Simulation summary

According to vdW-DF2, Ba₄Ge₃S₉Cl₂ (space group P6₃) has a conventional cell volume (Z = 2) of 1102 Å³ and a volume per atom of 30.62 Å³.

At the PET-MAD-S 1.6+D3(BJ) (machine-learned potential) level, Au₂In₂Se₃S (space group Pm) shows a volume of the unit cell of 209.2 Å³, a number of atoms in the cell of 8 and a volume per atom of 26.15 Å³.

According to DFT-PBEsol, MnCoGe (space group Pnma) has a cell volume V of 148.3 Å³, a number of atoms in the cell of 12 and a volume per atom of 12.36 Å³.

According to MACE-MPA-0 (machine-learned potential), Zr3Co2PtAl3 (space group P-62m) has a cell volume V of 148.7 Å³, a number of formula units Z of 1 and a volume per atom of 16.53 Å³.

At the DFT (r2SCAN) level, RaH₂SiP₄O₁₄ (space group P1̄) shows a unit cell volume (22 atoms) of 263.6 Å³.

According to DFT (r2SCAN), V5Mo2 (space group I4/mmm) has a volume of the conventional unit cell of 194.0 Å³ and a number of formula units Z of 2.

According to r2SCAN+rVV10, ScMgB (space group P3̄m1) has a unit cell volume of 99.54 Å³, a number of atoms in the cell of 6 and a volume per atom of 16.59 Å³.

At the DFT (LDA) level, TiPtS₃Te (space group P3m1) shows a volume of the unit cell (Z = 1) of 116.2 Å³.

According to MACE-MPA-0 (machine-learned potential), LaYS₂ (space group P4/mmm) has a volume of the conventional unit cell (Z = 1) of 93.91 Å³.

According to DFT-PBE, Na₂PdH₄ (space group I4/mmm) has a unit-cell volume of 187.7 Å³ and a number of atoms in the cell of 14.

According to r2SCAN+rVV10, CaLaCuTeSe2 (space group Cmcm) has a cell volume (Z = 4) of 655.7 Å³ and a volume per atom of 27.32 Å³.

At the r2SCAN+rVV10 level, Sb2F3 (space group R3) shows a conventional cell volume (hexagonal axes) of 688.2 Å³ and a number of formula units Z of 6.

At the DFT-PBEsol level, TiSnS4 (space group Imma) shows a unit cell volume of 507.6 Å³ and a number of formula units Z of 4.

At the DFT-PBEsol level, HfPt₂P₂ (space group P3̄m1) shows a unit cell volume (5 atoms) of 81.77 Å³.

At the DFT-PBEsol level, 2H-InCuO2 (space group P63/mmc) shows a unit cell volume of 109.5 Å³ and a number of atoms in the cell of 8.

At the r2SCAN+rVV10 level, Sn₂O₂Br (space group I4/mmm) shows a unit cell volume (Z = 2) of 182.2 Å³.